First-principles data

Crystal, Space group, Functional, Result
Nd₂AuP₂O, "C2/m, no. 12", r²SCAN, nearest neighbours (P–P) 2.21 Å; nearest neighbours (Nd–O) 2.37 Å; nearest neighbours (Au–P) 2.41 Å
Fr₂SnAt₂Cl₂, "I4/mmm, no. 139", r²SCAN+rVV10, nearest neighbours (Sn–Cl) 2.81 Å; nearest neighbours (Sn–At) 3.24 Å; nearest neighbours (Fr–Cl) 3.72 Å
PbAlTeO6, P-31c, r²SCAN, nearest neighbours (Al–O) 1.91 Å; nearest neighbours (Te–O) 1.93 Å; nearest neighbours (Pb–O) 2.38 Å
Ge2SiF8, C2/m, r²SCAN+rVV10, nearest neighbours (Si–F) 1.68 Å; nearest neighbours (Ge–F) 1.88 Å